LaCu [Cmcm, #63] was studied in r2SCAN, where its reflectance (450 nm) equals 43 %, its reflectance (550 nm) equals 61 %, its reflectance (633 nm) equals 63 % and its reflectance (650 nm) equals 64 %.
Within r2SCAN, Li₂PtGa [F-43m, #216] is found to have a reflectance (450 nm) of 62 %, a reflectance (550 nm) of 76 %, a reflectance (633 nm) of 85 % and a reflectance (650 nm) of 87 %.
Nb₄SiC₂S [P-6m2, #187] was studied in r2SCAN, where its reflectance (450 nm) equals 49 %, its reflectance (550 nm) equals 54 %, its reflectance (633 nm) equals 59 % and its reflectance (650 nm) equals 60 %.
Nd₃Zn₁₁ [Immm, #71] was studied in r2SCAN, where its reflectance (450 nm) equals 59 %, its reflectance (550 nm) equals 57 %, its reflectance (633 nm) equals 61 % and its reflectance (650 nm) equals 61 %.